HSE06 gives the H_{i}–N_{O} center in cuprite (dicopper oxide) (remark: shallow levels aren't counted) an only thermodynamically stable charge state of 0 e.